Computed values

formula	space group	method	result
tetragonal RuGaSbO₆	P4₂nm, no. 102	r2SCAN	vibrational Helmholtz free energy at 50 K 76 meV atom⁻¹; vibrational Helmholtz free energy at 100 K 75 meV atom⁻¹; vibrational Helmholtz free energy at 200 K 69 meV atom⁻¹; vibrational Helmholtz free energy at 298 K 56 meV atom⁻¹; vibrational Helmholtz free energy at 600 K -18 meV atom⁻¹; vibrational Helmholtz free energy at 1000 K -170 meV atom⁻¹
B8O	Pm	r2SCAN	vibrational Helmholtz free energy at 50 K 138 meV atom⁻¹; vibrational Helmholtz free energy at 100 K 138 meV atom⁻¹; vibrational Helmholtz free energy at 200 K 136 meV atom⁻¹; vibrational Helmholtz free energy at 298 K 133 meV atom⁻¹; vibrational Helmholtz free energy at 600 K 100 meV atom⁻¹; vibrational Helmholtz free energy at 1000 K 11 meV atom⁻¹
monoclinic AgPSe₃	C2/m, no. 12	r2SCAN+rVV10	vibrational Helmholtz free energy at 50 K 29 meV atom⁻¹; vibrational Helmholtz free energy at 100 K 22 meV atom⁻¹; vibrational Helmholtz free energy at 200 K -4 meV atom⁻¹; vibrational Helmholtz free energy at 298 K -41 meV atom⁻¹; vibrational Helmholtz free energy at 600 K -195 meV atom⁻¹; vibrational Helmholtz free energy at 1000 K -459 meV atom⁻¹
CuZn2InSe4	I-42m	r2SCAN	vibrational Helmholtz free energy at 50 K 26 meV atom⁻¹; vibrational Helmholtz free energy at 100 K 21 meV atom⁻¹; vibrational Helmholtz free energy at 200 K -2 meV atom⁻¹; vibrational Helmholtz free energy at 298 K -36 meV atom⁻¹; vibrational Helmholtz free energy at 600 K -183 meV atom⁻¹; vibrational Helmholtz free energy at 1000 K -439 meV atom⁻¹
tetragonal SnZrMnO₆	P4₂nm, no. 102	r2SCAN+U	vibrational Helmholtz free energy at 50 K 72 meV atom⁻¹; vibrational Helmholtz free energy at 100 K 71 meV atom⁻¹; vibrational Helmholtz free energy at 200 K 63 meV atom⁻¹; vibrational Helmholtz free energy at 298 K 50 meV atom⁻¹; vibrational Helmholtz free energy at 600 K -28 meV atom⁻¹; vibrational Helmholtz free energy at 1000 K -186 meV atom⁻¹
tetragonal Lu₂Ge₂O₇	P4₁2₁2, no. 92	r2SCAN	vibrational Helmholtz free energy at 50 K 70 meV atom⁻¹; vibrational Helmholtz free energy at 100 K 68 meV atom⁻¹; vibrational Helmholtz free energy at 200 K 58 meV atom⁻¹; vibrational Helmholtz free energy at 298 K 41 meV atom⁻¹; vibrational Helmholtz free energy at 600 K -47 meV atom⁻¹; vibrational Helmholtz free energy at 1000 K -218 meV atom⁻¹
vacancy-ordered double perovskite Rb2TeCl6	Fm-3m	r2SCAN+rVV10	vibrational Helmholtz free energy at 50 K 21 meV atom⁻¹; vibrational Helmholtz free energy at 100 K 13 meV atom⁻¹; vibrational Helmholtz free energy at 200 K -17 meV atom⁻¹; vibrational Helmholtz free energy at 298 K -58 meV atom⁻¹; vibrational Helmholtz free energy at 600 K -228 meV atom⁻¹; vibrational Helmholtz free energy at 1000 K -512 meV atom⁻¹
SrGe3S4	Pm	r2SCAN	vibrational Helmholtz free energy at 50 K 31 meV atom⁻¹; vibrational Helmholtz free energy at 100 K 27 meV atom⁻¹; vibrational Helmholtz free energy at 298 K -23 meV atom⁻¹; vibrational Helmholtz free energy at 600 K -160 meV atom⁻¹; vibrational Helmholtz free energy at 1000 K -400 meV atom⁻¹
tetragonal ordered SrBr₁.₆Cl₀.₄	P4/n, no. 85	r2SCAN+rVV10	vibrational Helmholtz free energy at 50 K 19 meV atom⁻¹; vibrational Helmholtz free energy at 100 K 12 meV atom⁻¹; vibrational Helmholtz free energy at 200 K -16 meV atom⁻¹; vibrational Helmholtz free energy at 298 K -56 meV atom⁻¹; vibrational Helmholtz free energy at 600 K -223 meV atom⁻¹; vibrational Helmholtz free energy at 1000 K -504 meV atom⁻¹
CuZn2MnSe4	I-42m	r2SCAN	vibrational Helmholtz free energy at 50 K 27 meV atom⁻¹; vibrational Helmholtz free energy at 100 K 22 meV atom⁻¹; vibrational Helmholtz free energy at 200 K -1 meV atom⁻¹; vibrational Helmholtz free energy at 298 K -34 meV atom⁻¹; vibrational Helmholtz free energy at 600 K -180 meV atom⁻¹; vibrational Helmholtz free energy at 1000 K -433 meV atom⁻¹
double perovskite RuErBa₂O₆	-	r2SCAN	vibrational Helmholtz free energy at 50 K 54 meV atom⁻¹; vibrational Helmholtz free energy at 100 K 52 meV atom⁻¹; vibrational Helmholtz free energy at 200 K 39 meV atom⁻¹; vibrational Helmholtz free energy at 298 K 17 meV atom⁻¹; vibrational Helmholtz free energy at 600 K -87 meV atom⁻¹; vibrational Helmholtz free energy at 1000 K -282 meV atom⁻¹
monoclinic SnScF₇	P2₁/c, no. 14	r2SCAN	vibrational Helmholtz free energy at 50 K 55 meV atom⁻¹; vibrational Helmholtz free energy at 100 K 53 meV atom⁻¹; vibrational Helmholtz free energy at 200 K 42 meV atom⁻¹; vibrational Helmholtz free energy at 298 K 23 meV atom⁻¹; vibrational Helmholtz free energy at 600 K -75 meV atom⁻¹; vibrational Helmholtz free energy at 1000 K -262 meV atom⁻¹
orthorhombic Al₂CO	Pna2₁, no. 33	r2SCAN	vibrational Helmholtz free energy at 50 K 89 meV atom⁻¹; vibrational Helmholtz free energy at 100 K 88 meV atom⁻¹; vibrational Helmholtz free energy at 200 K 84 meV atom⁻¹; vibrational Helmholtz free energy at 298 K 74 meV atom⁻¹; vibrational Helmholtz free energy at 600 K 13 meV atom⁻¹; vibrational Helmholtz free energy at 1000 K -122 meV atom⁻¹
orthorhombic SnSbO₄	Cmmm, no. 65	r2SCAN	vibrational Helmholtz free energy at 50 K 62 meV atom⁻¹; vibrational Helmholtz free energy at 100 K 61 meV atom⁻¹; vibrational Helmholtz free energy at 200 K 51 meV atom⁻¹; vibrational Helmholtz free energy at 298 K 33 meV atom⁻¹; vibrational Helmholtz free energy at 600 K -57 meV atom⁻¹; vibrational Helmholtz free energy at 1000 K -233 meV atom⁻¹
orthorhombic GaMnSe₃	Cmc2₁, no. 36	r2SCAN+rVV10	vibrational Helmholtz free energy at 50 K 28 meV atom⁻¹; vibrational Helmholtz free energy at 100 K 23 meV atom⁻¹; vibrational Helmholtz free energy at 200 K 1 meV atom⁻¹; vibrational Helmholtz free energy at 298 K -32 meV atom⁻¹; vibrational Helmholtz free energy at 600 K -175 meV atom⁻¹; vibrational Helmholtz free energy at 1000 K -425 meV atom⁻¹
orthorhombic TaScO₄	Pnc2, no. 30	r2SCAN	vibrational Helmholtz free energy at 50 K 70 meV atom⁻¹; vibrational Helmholtz free energy at 100 K 69 meV atom⁻¹; vibrational Helmholtz free energy at 200 K 62 meV atom⁻¹; vibrational Helmholtz free energy at 298 K 47 meV atom⁻¹; vibrational Helmholtz free energy at 600 K -33 meV atom⁻¹; vibrational Helmholtz free energy at 1000 K -194 meV atom⁻¹
triclinic Pb₃P₄O₁₃	P-1, no. 2	r2SCAN	vibrational Helmholtz free energy at 50 K 84 meV atom⁻¹; vibrational Helmholtz free energy at 100 K 82 meV atom⁻¹; vibrational Helmholtz free energy at 200 K 69 meV atom⁻¹; vibrational Helmholtz free energy at 298 K 50 meV atom⁻¹; vibrational Helmholtz free energy at 600 K -40 meV atom⁻¹; vibrational Helmholtz free energy at 1000 K -212 meV atom⁻¹
Mn5C2	C2/c	r2SCAN	vibrational Helmholtz free energy at 50 K 54 meV atom⁻¹; vibrational Helmholtz free energy at 100 K 52 meV atom⁻¹; vibrational Helmholtz free energy at 200 K 42 meV atom⁻¹; vibrational Helmholtz free energy at 298 K 23 meV atom⁻¹; vibrational Helmholtz free energy at 600 K -73 meV atom⁻¹; vibrational Helmholtz free energy at 1000 K -257 meV atom⁻¹
triclinic Ta₂Bi₄O₁₁	P-1, no. 2	r2SCAN	vibrational Helmholtz free energy at 50 K 54 meV atom⁻¹; vibrational Helmholtz free energy at 100 K 51 meV atom⁻¹; vibrational Helmholtz free energy at 200 K 37 meV atom⁻¹; vibrational Helmholtz free energy at 298 K 14 meV atom⁻¹; vibrational Helmholtz free energy at 600 K -94 meV atom⁻¹; vibrational Helmholtz free energy at 1000 K -293 meV atom⁻¹
monoclinic RuNd₂NaO₆	P2₁/c, no. 14	r2SCAN	vibrational Helmholtz free energy at 50 K 60 meV atom⁻¹; vibrational Helmholtz free energy at 100 K 58 meV atom⁻¹; vibrational Helmholtz free energy at 200 K 48 meV atom⁻¹; vibrational Helmholtz free energy at 298 K 30 meV atom⁻¹; vibrational Helmholtz free energy at 600 K -63 meV atom⁻¹; vibrational Helmholtz free energy at 1000 K -242 meV atom⁻¹
monoclinic Ca₄SrP₈	C2/m, no. 12	r2SCAN	vibrational Helmholtz free energy at 50 K 42 meV atom⁻¹; vibrational Helmholtz free energy at 100 K 40 meV atom⁻¹; vibrational Helmholtz free energy at 200 K 27 meV atom⁻¹; vibrational Helmholtz free energy at 298 K 3 meV atom⁻¹; vibrational Helmholtz free energy at 600 K -109 meV atom⁻¹; vibrational Helmholtz free energy at 1000 K -316 meV atom⁻¹
tetragonal Ta₂Ag₂BaO₇	I4/mmm, no. 139	r2SCAN	vibrational Helmholtz free energy at 50 K 52 meV atom⁻¹; vibrational Helmholtz free energy at 100 K 49 meV atom⁻¹; vibrational Helmholtz free energy at 200 K 34 meV atom⁻¹; vibrational Helmholtz free energy at 298 K 10 meV atom⁻¹; vibrational Helmholtz free energy at 600 K -102 meV atom⁻¹; vibrational Helmholtz free energy at 1000 K -307 meV atom⁻¹
monoclinic Ge₃AsP₂	C2/m, no. 12	r2SCAN+rVV10	vibrational Helmholtz free energy at 50 K 40 meV atom⁻¹; vibrational Helmholtz free energy at 100 K 37 meV atom⁻¹; vibrational Helmholtz free energy at 200 K 22 meV atom⁻¹; vibrational Helmholtz free energy at 298 K -3 meV atom⁻¹; vibrational Helmholtz free energy at 600 K -122 meV atom⁻¹; vibrational Helmholtz free energy at 1000 K -338 meV atom⁻¹
monoclinic PdMnAsO₆	C2/c, no. 15	r2SCAN+U	vibrational Helmholtz free energy at 50 K 78 meV atom⁻¹; vibrational Helmholtz free energy at 100 K 77 meV atom⁻¹; vibrational Helmholtz free energy at 200 K 71 meV atom⁻¹; vibrational Helmholtz free energy at 298 K 59 meV atom⁻¹; vibrational Helmholtz free energy at 600 K -12 meV atom⁻¹; vibrational Helmholtz free energy at 1000 K -160 meV atom⁻¹
hexagonal WZnN₂	P6₃/mmc, no. 194	r2SCAN	vibrational Helmholtz free energy at 50 K 69 meV atom⁻¹; vibrational Helmholtz free energy at 100 K 67 meV atom⁻¹; vibrational Helmholtz free energy at 200 K 58 meV atom⁻¹; vibrational Helmholtz free energy at 298 K 42 meV atom⁻¹; vibrational Helmholtz free energy at 600 K -43 meV atom⁻¹; vibrational Helmholtz free energy at 1000 K -210 meV atom⁻¹
orthorhombic CoNa₂S₂	Ibam, no. 72	r2SCAN	vibrational Helmholtz free energy at 50 K 33 meV atom⁻¹; vibrational Helmholtz free energy at 100 K 29 meV atom⁻¹; vibrational Helmholtz free energy at 200 K 11 meV atom⁻¹; vibrational Helmholtz free energy at 298 K -18 meV atom⁻¹; vibrational Helmholtz free energy at 600 K -149 meV atom⁻¹; vibrational Helmholtz free energy at 1000 K -382 meV atom⁻¹
M'-TaTmO₄	-	r2SCAN	vibrational Helmholtz free energy at 50 K 68 meV atom⁻¹; vibrational Helmholtz free energy at 100 K 66 meV atom⁻¹; vibrational Helmholtz free energy at 200 K 56 meV atom⁻¹; vibrational Helmholtz free energy at 298 K 39 meV atom⁻¹; vibrational Helmholtz free energy at 600 K -49 meV atom⁻¹; vibrational Helmholtz free energy at 1000 K -220 meV atom⁻¹
double perovskite Ba2MnMoO6	Fm-3m	r2SCAN+U	vibrational Helmholtz free energy at 50 K 53 meV atom⁻¹; vibrational Helmholtz free energy at 100 K 51 meV atom⁻¹; vibrational Helmholtz free energy at 200 K 38 meV atom⁻¹; vibrational Helmholtz free energy at 298 K 17 meV atom⁻¹; vibrational Helmholtz free energy at 600 K -88 meV atom⁻¹; vibrational Helmholtz free energy at 1000 K -283 meV atom⁻¹
tetragonal Li₂TeO₄	P4₁22, no. 91	r2SCAN	vibrational Helmholtz free energy at 50 K 76 meV atom⁻¹; vibrational Helmholtz free energy at 100 K 75 meV atom⁻¹; vibrational Helmholtz free energy at 200 K 68 meV atom⁻¹; vibrational Helmholtz free energy at 298 K 55 meV atom⁻¹; vibrational Helmholtz free energy at 600 K -19 meV atom⁻¹; vibrational Helmholtz free energy at 1000 K -172 meV atom⁻¹
TaMoN	P4/nmm	r2SCAN	vibrational Helmholtz free energy at 50 K 57 meV atom⁻¹; vibrational Helmholtz free energy at 100 K 55 meV atom⁻¹; vibrational Helmholtz free energy at 200 K 44 meV atom⁻¹; vibrational Helmholtz free energy at 298 K 25 meV atom⁻¹; vibrational Helmholtz free energy at 600 K -71 meV atom⁻¹; vibrational Helmholtz free energy at 1000 K -256 meV atom⁻¹
chalcopyrite GaCuTe₂	-	r2SCAN+rVV10	vibrational Helmholtz free energy at 50 K 24 meV atom⁻¹; vibrational Helmholtz free energy at 100 K 18 meV atom⁻¹; vibrational Helmholtz free energy at 200 K -6 meV atom⁻¹; vibrational Helmholtz free energy at 298 K -42 meV atom⁻¹; vibrational Helmholtz free energy at 600 K -196 meV atom⁻¹; vibrational Helmholtz free energy at 1000 K -460 meV atom⁻¹
monoclinic CrRbO₃Cl	P2₁/c, no. 14	r2SCAN	vibrational Helmholtz free energy at 50 K 58 meV atom⁻¹; vibrational Helmholtz free energy at 100 K 53 meV atom⁻¹; vibrational Helmholtz free energy at 200 K 32 meV atom⁻¹; vibrational Helmholtz free energy at 298 K 4 meV atom⁻¹; vibrational Helmholtz free energy at 600 K -122 meV atom⁻¹; vibrational Helmholtz free energy at 1000 K -343 meV atom⁻¹